Crystal & Space group & Method & Formation energy [eV per atom] \\
\hline
K3TaI2Cl6 & C2/m & r²SCAN+rVV10 & -1.7 \\
monoclinic TbCsGeS$_4$ & P2$_1$ & r²SCAN+rVV10 & -1.5 \\
orthorhombic InZn$_2$La & Cmcm & DFT-PBEsol & -0.4 \\
trigonal Zn$_7$AuPt$_2$ & P3m1 & DFT-r2SCAN & -0.3 \\
trigonal Al$_2$LaYSi$_2$ & P-3m1 & DFT-PBEsol & -0.7 \\
tetragonal AuNaK$_2$O & P4/mmm & DFT-PBEsol & -0.7 \\
rhombohedral Al$_7$Mg$_2$Ca$_3$ & R-3m & DFT-r2SCAN & -0.3 \\
cubic WN$_2$ & Fd-3m & DFT-r2SCAN & -0.3 \\